Computed values

At the r2SCAN+rVV10 level, Ga₇Te₁₀ [#155] shows a calculated least direct gap with spin-orbit coupling of 1.13 eV.

At the r2SCAN+rVV10 level, AcCaLiSe₃ [#11] shows a calculated least direct gap with spin-orbit coupling of 1.85 eV.